DFT results

- Pd7P3 (space group #148): DFT (PBEsol) Fermi-surface rms of the electron group velocity 0.37 ×10⁶ m/s, Allen–Dynes logarithmically averaged phonon energy 9.8 meV, α²F(ω)/ω-weighted RMS phonon energy 16 meV, electron-phonon coupling constant λ times mean square phonon energy 130 meV², median phonon energy weighted by α²F(ω)/ω 9.1 meV, phonon cutoff energy 52 meV
- Ag3BiSe4 (space group I-42m): r2SCAN meta-GGA Fermi-surface rms of the electron group velocity 0.33 ×10⁶ m/s, Allen–Dynes logarithmically averaged phonon energy 5.7 meV, α²F(ω)/ω-weighted RMS phonon energy 9.6 meV, electron-phonon coupling constant λ times mean square phonon energy 50 meV², median phonon energy weighted by α²F(ω)/ω 4.5 meV, phonon cutoff energy 21 meV
- LaSn2 (space group #65): PBEsol + spin-orbit coupling Fermi-surface rms of the electron group velocity 0.57 ×10⁶ m/s, Allen–Dynes logarithmically averaged phonon energy 8.6 meV, α²F(ω)/ω-weighted RMS phonon energy 11 meV, electron-phonon coupling constant λ times mean square phonon energy 62 meV², median phonon energy weighted by α²F(ω)/ω 8.9 meV, phonon cutoff energy 20 meV
- L12 ZrRh3 (space group #221): r2SCAN meta-GGA Fermi-surface rms of the electron group velocity 0.51 ×10⁶ m/s, Allen–Dynes logarithmically averaged phonon energy 19 meV, α²F(ω)/ω-weighted RMS phonon energy 20 meV, electron-phonon coupling constant λ times mean square phonon energy 160 meV², median phonon energy weighted by α²F(ω)/ω 19 meV, phonon cutoff energy 29 meV
- Nb5B6 (space group #65): r2SCAN meta-GGA Fermi-surface rms of the electron group velocity 0.63 ×10⁶ m/s, Allen–Dynes logarithmically averaged phonon energy 36 meV, α²F(ω)/ω-weighted RMS phonon energy 46 meV, electron-phonon coupling constant λ times mean square phonon energy 690 meV², median phonon energy weighted by α²F(ω)/ω 30 meV, phonon cutoff energy 93 meV